Calculated properties

| compound | space group | system | theory | result |
|---|---|---|---|---|
| Mg2N | R-3m | spin-orbit: if heavy | r²SCAN | phonon-limited resistivity at 300 K along the best direction in r2SCAN, with any correction for spin-orbit coupling 21.86 μΩ cm; ratio of the highest to the lowest resistivity by direction in r2SCAN, with any correction for spin-orbit coupling 1.38; phonon-limited resistivity at 77 K by Ziman's formula in r2SCAN, with any correction for spin-orbit coupling 2.60 μΩ cm; rise of the phonon-limited resistivity with temperature at 300 K in r2SCAN, with any correction for spin-orbit coupling 0.404 % per K; Drude lifetime of the electrons at 300 K 11.1 fs; plasma energy in r2SCAN 4.29 eV |
| ordered Mg0.5Zn1.5Ni | P6/mmm | - | r²SCAN | permittivity at 633 nm (ε1) -0.83; permittivity at 633 nm (ε2) 13 |